{"compound": "hexagonal Sr2Mg12Au7", "space_group": "P-6", "method": "r2SCAN meta-GGA", "energy above the hull (EAH) [meV/atom]": 0.0, "atomization energy per atom [eV atom⁻¹]": 2.86, "electronic DOS g(E_F) [per eV per atom]": 0.43, "unenhanced Sommerfeld coefficient γ [mJ/(mol K²)]": 21.4, "D_calc [g/cm^3]": 6.76, "formation enthalpy with spin-orbit coupling [eV atom⁻¹]": -0.584}
{"compound": "orthorhombic LaMn2PN", "space_group": "Cmcm", "method": "r2SCAN meta-GGA", "energy above the hull (EAH) [meV/atom]": 0.0, "atomization energy per atom [eV atom⁻¹]": 4.81, "electronic DOS g(E_F) [per eV per atom]": 0.42, "unenhanced Sommerfeld coefficient γ [mJ/(mol K²)]": 4.90, "D_calc [g/cm^3]": 6.27}
{"compound": "cubic LiGd2Ru", "space_group": "Fm-3m", "method": "r2SCAN meta-GGA", "energy above the hull (EAH) [meV/atom]": 16, "atomization energy per atom [eV atom⁻¹]": 4.16, "electronic DOS g(E_F) [per eV per atom]": 0.47, "unenhanced Sommerfeld coefficient γ [mJ/(mol K²)]": 4.44, "D_calc [g/cm^3]": 8.18}
{"compound": "tetragonal Sr2Pt4AgSn3", "space_group": "P-4m2", "method": "r2SCAN meta-GGA", "energy above the hull (EAH) [meV/atom]": 41, "atomization energy per atom [eV atom⁻¹]": 4.64, "electronic DOS g(E_F) [per eV per atom]": 0.44, "unenhanced Sommerfeld coefficient γ [mJ/(mol K²)]": 10.5, "D_calc [g/cm^3]": 10.34, "formation enthalpy with spin-orbit coupling [eV atom⁻¹]": -0.714}
{"compound": "orthorhombic InGa5", "space_group": "Cmmm", "method": "r2SCAN meta-GGA", "energy above the hull (EAH) [meV/atom]": 134, "atomization energy per atom [eV atom⁻¹]": 2.63, "electronic DOS g(E_F) [per eV per atom]": 0.34, "unenhanced Sommerfeld coefficient γ [mJ/(mol K²)]": 4.86, "D_calc [g/cm^3]": 6.62}
{"compound": "cubic VCoIrZn", "space_group": "F-43m", "method": "r2SCAN meta-GGA", "energy above the hull (EAH) [meV/atom]": 0.0, "atomization energy per atom [eV atom⁻¹]": 4.85, "electronic DOS g(E_F) [per eV per atom]": 0.40, "unenhanced Sommerfeld coefficient γ [mJ/(mol K²)]": 3.80, "D_calc [g/cm^3]": 11.9, "formation enthalpy with spin-orbit coupling [eV atom⁻¹]": -0.343}
{"compound": "Ba3Au4Ga2", "space_group": "C2/m", "method": "r2SCAN meta-GGA", "energy above the hull (EAH) [meV/atom]": 51, "atomization energy per atom [eV atom⁻¹]": 3.54, "electronic DOS g(E_F) [per eV per atom]": 0.61, "unenhanced Sommerfeld coefficient γ [mJ/(mol K²)]": 12.87, "D_calc [g/cm^3]": 8.72, "formation enthalpy with spin-orbit coupling [eV atom⁻¹]": -0.719}
{"compound": "SrAu2Al3", "space_group": "C2/m", "method": "r2SCAN meta-GGA", "energy above the hull (EAH) [meV/atom]": 75, "atomization energy per atom [eV atom⁻¹]": 3.79, "electronic DOS g(E_F) [per eV per atom]": 0.43, "unenhanced Sommerfeld coefficient γ [mJ/(mol K²)]": 6.12, "D_calc [g/cm^3]": 7.28, "formation enthalpy with spin-orbit coupling [eV atom⁻¹]": -0.592}
{"compound": "rhombohedral CaCl3F12", "space_group": "R3c", "method": "r2SCAN meta-GGA", "energy above the hull (EAH) [meV/atom]": 79, "atomization energy per atom [eV atom⁻¹]": 2.29, "electronic DOS g(E_F) [per eV per atom]": 0.75, "unenhanced Sommerfeld coefficient γ [mJ/(mol K²)]": 28.5, "D_calc [g/cm^3]": 2.26}
{"compound": "tetragonal Ti12NiAl3", "space_group": "P4/mmm", "method": "r2SCAN meta-GGA", "energy above the hull (EAH) [meV/atom]": 61, "atomization energy per atom [eV atom⁻¹]": 4.69, "electronic DOS g(E_F) [per eV per atom]": 1.02, "unenhanced Sommerfeld coefficient γ [mJ/(mol K²)]": 38.6, "D_calc [g/cm^3]": 4.56}
{"compound": "monoclinic Zr2Pd3Cu2", "space_group": "C2/m", "method": "r2SCAN meta-GGA", "energy above the hull (EAH) [meV/atom]": 54, "atomization energy per atom [eV atom⁻¹]": 5.04, "electronic DOS g(E_F) [per eV per atom]": 0.42, "unenhanced Sommerfeld coefficient γ [mJ/(mol K²)]": 6.86, "D_calc [g/cm^3]": 9.46}
{"compound": "orthorhombic SrLaAuSi3", "space_group": "Fmmm", "method": "r2SCAN meta-GGA", "energy above the hull (EAH) [meV/atom]": 0.0, "atomization energy per atom [eV atom⁻¹]": 4.66, "electronic DOS g(E_F) [per eV per atom]": 0.42, "unenhanced Sommerfeld coefficient γ [mJ/(mol K²)]": 5.94, "D_calc [g/cm^3]": 6.14, "formation enthalpy with spin-orbit coupling [eV atom⁻¹]": -0.812}
{"compound": "rhombohedral Sc8AsP3Te4", "space_group": "R-3m", "method": "r2SCAN meta-GGA", "energy above the hull (EAH) [meV/atom]": 38, "atomization energy per atom [eV atom⁻¹]": 4.96, "electronic DOS g(E_F) [per eV per atom]": 0.45, "unenhanced Sommerfeld coefficient γ [mJ/(mol K²)]": 17.1, "D_calc [g/cm^3]": 4.86, "formation enthalpy with spin-orbit coupling [eV atom⁻¹]": -1.556}
{"compound": "monoclinic Pu2Br8F", "space_group": "C2/m", "method": "r²SCAN+rVV10", "energy above the hull (EAH) [meV/atom]": 177, "atomization energy per atom [eV atom⁻¹]": 3.37, "electronic DOS g(E_F) [per eV per atom]": 0.46, "unenhanced Sommerfeld coefficient γ [mJ/(mol K²)]": 11.8, "D_calc [g/cm^3]": 4.87, "formation enthalpy with spin-orbit coupling [eV atom⁻¹]": -1.558}
{"compound": "BaPd5Bi3", "space_group": "Cmcm", "method": "r2SCAN meta-GGA", "energy above the hull (EAH) [meV/atom]": 31, "atomization energy per atom [eV atom⁻¹]": 3.73, "electronic DOS g(E_F) [per eV per atom]": 0.43, "unenhanced Sommerfeld coefficient γ [mJ/(mol K²)]": 9.18, "D_calc [g/cm^3]": 10.22, "formation enthalpy with spin-orbit coupling [eV atom⁻¹]": -0.411}
{"compound": "orthorhombic YZn2Al", "space_group": "Cmcm", "method": "r2SCAN meta-GGA", "energy above the hull (EAH) [meV/atom]": 5, "atomization energy per atom [eV atom⁻¹]": 3.12, "electronic DOS g(E_F) [per eV per atom]": 0.28, "unenhanced Sommerfeld coefficient γ [mJ/(mol K²)]": 2.68, "D_calc [g/cm^3]": 5.53}